Simulation summary

## Ti₄RuCu in P4/mmm
DFT-r2SCAN results
interband ε2 at 0.5 eV: 56
interband ε2 at 0.75 eV: 42
interband ε2 at 1 eV: 31
interband ε2 at 1.25 eV: 30
interband ε2 at 1.5 eV: 30
interband ε2 at 2 eV: 29

## Nb₆WPt in I4/mmm
DFT-r2SCAN results
interband ε2 at 3 eV: 17
interband ε2 at 5 eV: 16

## Ta₄Nb₃Ni₆ in R3̄m
DFT-r2SCAN results
interband ε2 at 3 eV: 20
interband ε2 at 5 eV: 12

## Ca2YAu6 in C2/m
DFT-r2SCAN results
interband ε2 at 0.5 eV: 61
interband ε2 at 0.75 eV: 45
interband ε2 at 1 eV: 32
interband ε2 at 1.25 eV: 28
interband ε2 at 1.5 eV: 20
interband ε2 at 2 eV: 14

## ScNi₄Si in Cmmm
DFT-r2SCAN results
interband ε2 at 3 eV: 11
interband ε2 at 5 eV: 6.0

## CuTaS₂ in P6₃mc
DFT-r2SCAN results
interband ε2 at 3 eV: 7.6
interband ε2 at 5 eV: 9.0

## Sr₂Zn₃InAl₄ in P4̄m2
DFT-r2SCAN results
interband ε2 at 3 eV: 19
interband ε2 at 5 eV: 4.7

## Ba₄Cu₃Al in Pmm2
DFT-r2SCAN results
interband ε2 at 3 eV: 7.9
interband ε2 at 5 eV: 3.2

## VMoRh₃ in C2/c
DFT-r2SCAN results
interband ε2 at 3 eV: 28
interband ε2 at 5 eV: 8.1

## La₂Pd₈B in Amm2
DFT-r2SCAN results
interband ε2 at 0.5 eV: 41
interband ε2 at 0.75 eV: 38
interband ε2 at 1 eV: 34
interband ε2 at 1.25 eV: 28
interband ε2 at 1.5 eV: 26
interband ε2 at 2 eV: 22

## Ti₄GaSiC₂ in P6̄m2
DFT-r2SCAN results
interband ε2 at 0.5 eV: 44
interband ε2 at 0.75 eV: 33
interband ε2 at 1 eV: 28
interband ε2 at 1.25 eV: 26
interband ε2 at 1.5 eV: 27
interband ε2 at 2 eV: 18

## FeCo₆ in I4/mmm
DFT-r2SCAN results
interband ε2 at 3 eV: 18
interband ε2 at 5 eV: 4.3

## NdRhGe in Pnma
DFT-r2SCAN results
interband ε2 at 3 eV: 14
interband ε2 at 5 eV: 10

## Ni₃Zn in Pmmn
DFT-r2SCAN results
interband ε2 at 0.5 eV: 72
interband ε2 at 0.75 eV: 53
interband ε2 at 1 eV: 46
interband ε2 at 1.25 eV: 35
interband ε2 at 1.5 eV: 28
interband ε2 at 2 eV: 18

## CaY2Cu in P4/mmm
DFT-r2SCAN results
interband ε2 at 0.5 eV: 86
interband ε2 at 0.75 eV: 33
interband ε2 at 1 eV: 26
interband ε2 at 1.25 eV: 17
interband ε2 at 1.5 eV: 16
interband ε2 at 2 eV: 13

## LaMg2Bi3 in Pmc21
r2SCAN+rVV10 results
interband ε2 at 0.5 eV: 6.2
interband ε2 at 0.75 eV: 16
interband ε2 at 1 eV: 41
interband ε2 at 1.25 eV: 29
interband ε2 at 1.5 eV: 24
interband ε2 at 2 eV: 19

## Sr2Ir3InSn4 in P-4m2
DFT-r2SCAN results
interband ε2 at 3 eV: 7.8
interband ε2 at 5 eV: 7.0

## Ba₂MgSbO₆ in Fm3̄m
DFT-r2SCAN results
interband ε2 at 3 eV: 0.00
interband ε2 at 5 eV: 0.55

## Ti₄Fe₃Co₂ in P3̄m1
DFT-r2SCAN results
interband ε2 at 0.5 eV: 47
interband ε2 at 0.75 eV: 35
interband ε2 at 1 eV: 33
interband ε2 at 1.25 eV: 34
interband ε2 at 1.5 eV: 28
interband ε2 at 2 eV: 21

## Ni₂CuZn₆ in P3̄m1
DFT-r2SCAN results
interband ε2 at 0.5 eV: 46
interband ε2 at 0.75 eV: 20
interband ε2 at 1 eV: 10
interband ε2 at 1.25 eV: 6.5
interband ε2 at 1.5 eV: 7.2
interband ε2 at 2 eV: 7.6

## Sr₂Cu₄As₃P in P4̄m2
DFT-r2SCAN results
interband ε2 at 0.5 eV: 52
interband ε2 at 0.75 eV: 30
interband ε2 at 1 eV: 14
interband ε2 at 1.25 eV: 6.1
interband ε2 at 1.5 eV: 4.7
interband ε2 at 2 eV: 3.6

## YMg₁₂ in I4/mmm
DFT-r2SCAN results
interband ε2 at 0.5 eV: 110
interband ε2 at 0.75 eV: 67
interband ε2 at 1 eV: 56
interband ε2 at 1.25 eV: 56
interband ε2 at 1.5 eV: 45
interband ε2 at 2 eV: 20

## Mg₃Rh₄Ga in R3̄m
DFT-r2SCAN results
interband ε2 at 0.5 eV: 48
interband ε2 at 0.75 eV: 22
interband ε2 at 1 eV: 15
interband ε2 at 1.25 eV: 11
interband ε2 at 1.5 eV: 10
interband ε2 at 2 eV: 13

## ScIr₃Si₇ in R3̄c
DFT-r2SCAN results
interband ε2 at 3 eV: 17
interband ε2 at 5 eV: 16